Simulation summary

At the r2SCAN with HSE06 band edges level, an In vacancy in In₂BaO₄ in P2₁/m (2e (0.84, 0.25, 0.89)) shows a spectral width of the emission at T = 300 K (e⁻ capture, initial q = -2) of 0.57 eV.
At the r2SCAN meta-GGA level, Y2Zn16Ga in R3m shows an unscreened intraband plasma energy of 4.37 eV, a smallest principal Drude plasma energy ħω_p of 4.14 eV, a lowest-energy plasmon of 12.75 eV, a solar absorptivity of the opaque material of 35 %, a daylight transmission at 10 nm thickness of 11 % and a width of the energy range where the principal components of Re ε differ in sign of 0.00 eV.
At the r2SCAN meta-GGA level, In₄Pd₄Mg₅ in I4/m shows a reflection dip wavelength λ_dip of 560 nm and a reflectivity at the bottom of the spectral dip of 62 %.
At the r2SCAN with HSE06 band edges level, Ca on BAs(001) (remark: this method failed a lab check: a barrier's change between two contacts on one III–V crystal; this method failed a lab check: a barrier's change between two nitrides or other such compounds on Si or Ge) shows an n-SBH of 1.17 eV and a p-SBH of 0.587 eV.
According to r2SCAN+rVV10, K₂O₂Cl₂ in P3̄m1 has an effective valence band density of states (300 K) of 2.7e+20 cm⁻³, an energy offset ΔE to the next same-spin valence band of 0.06 eV and a depth of the opposite-spin valence-band top below the VBM of 0.08 eV.
According to r2SCAN meta-GGA, AuNi₂CoSc₄ in R3̄m has an average QTAIM atomic volume of Sc of 10.9 Å3, an average QTAIM atomic volume of Co of 20.9 Å3, an average QTAIM atomic volume of Ni of 20.7 Å3 and an average QTAIM atomic volume of Au of 27.7 Å3.
According to DFT (PBEsol), Rb2CsKAg4S4 in C2/m has a polycrystalline shear wave velocity of 2.009 km s⁻¹ and a Debye temperature (elastic) of 224.0 K.
At the QSGW level, ZnNaAs in P6₃mc (remark: doubtful: the step to a band edge, which was taken from another method's bands, may not hold here) shows a computed band gap of 1.15 eV.
According to PET-MAD, a fluorite-type Al₂Pt(1 1 1) slab in Fm3̄m has an adsorption energy of intact H₂O from a machine-learned potential, with geometries optimized by the same potential of -0.75 eV.
According to HSE06 hybrid DFT, Y2Si2O7 in C2/m (on the lattice of La2Si2O7) has an average nearest-neighbor distance of 1.786 Å and a mean distance d_avg of the 6 nearest atoms from the Y site of 2.389 Å.
According to r2SCAN meta-GGA, Al₂AuPd₆ in Fmmm has a density of states at the Fermi energy of 0.35 per eV per atom.
At the r2SCAN+U level, CuAgCaF₆ in P1̄ shows a closest Cu–F contact distance of 1.89 Å, a closest Ag–F contact distance of 2.06 Å and a closest Ca–F contact distance of 2.23 Å.
According to HSE06 hybrid DFT, a Sn-for-Si substitution in Au₄Si in C222₁ (substitution level 1/6) has a DOS near E_F (about ±0.4 eV) of 0.126 states/eV per atom.
At the PET-OMat-S+D3(BJ) (machine-learned potential) level, monoclinic Cu2SiS3 in Cc (-1.5% biaxial strain in the (001) plane) shows an energy difference ΔE with respect to the unstrained lattice of 4.239 meV per atom and a mean in-plane stress σ_∥ (positive = tensile) of -2.604 GPa.
According to r2SCAN meta-GGA, Sc₂O₂Se in P3̄m1 has a K_0 of 137 GPa.
At the rSCAN level, InTl₂Mn₃Ti₆ in Cmmm shows a computed band gap of 0.00 eV.
At the r2SCAN meta-GGA level, ordered Hf₀.₂₅Zr₀.₇₅Ru in Pmmm shows an interband contribution to ε_2 at 0.5 eV of 23, an interband contribution to ε_2 at 0.75 eV of 39, an interband contribution to ε_2 at 1 eV of 27, an interband contribution to ε_2 at 1.25 eV of 25, an interband contribution to ε_2 at 1.5 eV of 24 and an interband contribution to ε_2 at 2 eV of 23.
At the r2SCAN+rVV10 level, Bi(0001) bonded to litharge-type PbO(001) (remark: this method failed a lab check: a work of adhesion's change between two substrates) shows an ideal work of separation (W_sep) of 0.32 J/m2, an effective work of adhesion min(W_sep, 2γ_metal) of 0.32 J/m2 and a contact angle θ of 88 deg.
According to r2SCAN meta-GGA, Ru₄Ni in I4/mmm has a ρ of 11.76 g/cc, an average nearest-neighbor distance of 2.604 Å, a lattice parameter along the a axis of 2.665 Å, a lattice parameter c of 18.41 Å and a mean distance d_avg of the 12 nearest atoms from the Ru site of 2.652 Å.
According to r2SCAN meta-GGA, NiTi₃N in Cmcm has a shear modulus G of 103 GPa, a Young's modulus of 262 GPa, a Poisson's coefficient ν of 0.27, a ρ of 5.67 g/cc, an inverse volume compressibility of 192 GPa and a universal elastic anisotropy index of 0.11.
At the PET-OMAD-S (machine-learned potential) level, Sn2Zn2SeTe3 in R-3m shows an atomic volume of 25.2 Å^3/atom.
At the HSE06 hybrid DFT level, TaInCl₆ in R3̄m shows a computed band gap of 3.10 eV.
At the r2SCAN meta-GGA level, CdPdLi in P3m1 shows an electric field gradient (EFG) V_zz at lithium nuclei of 0.12 ×10²¹ V/m², a (V_xx − V_yy)/V_zz at the Li site of 0.00, a Li NQCC (absolute value) of 0.113 MHz, a highest nuclear quadrupole resonance frequency of lithium of 0.056 MHz, an electric field gradient (EFG) V_zz at palladium nuclei of -7.90 ×10²¹ V/m² and a (V_xx − V_yy)/V_zz at the Pd site of 0.00.
At the r2SCAN meta-GGA level, SnIrCa in P6̄2m shows a lattice parameter along the a axis of 7.181 Å, a lattice parameter c of 4.310 Å, a ρ of 9.085 g/cc, an average nearest-neighbor distance of 2.818 Å and a minimum nearest-neighbour distance of 2.733 Å.